Calculations on Ba3Li4Sn8 in C2/m with r²SCAN+rVV10 yield a net magnetic moment of 0.00 μB/formula unit.

Calculations on CoNa2O3 in Cmc21 with r²SCAN+U yield a net magnetic moment of 0.00 μB/formula unit.

Calculations on Rb2Cr2O3F2 in Cm with PBE+U yield a net magnetic moment of 0.00 μB/formula unit.

Calculations on AgF6Zn in R-3 with r²SCAN yield a net magnetic moment of 0.00 μB/formula unit.

Calculations on CoLi2O3 in Fddd with r²SCAN+U yield a net magnetic moment of 0.00 μB/formula unit.

Calculations on Hf3TaV8 in P3m1 with r²SCAN yield a net magnetic moment of 3.5 μB/formula unit.

Calculations on In6MgN7Ni21 in R-3 with r²SCAN yield a net magnetic moment of 0.00 μB/formula unit.

With r²SCAN, we obtain for C3Hf4P in R-3m a net magnetic moment of 0.00 μB/formula unit.